1. Sb in I4/mmm: SCAN unit cell volume (2 atoms) 54.52 Å³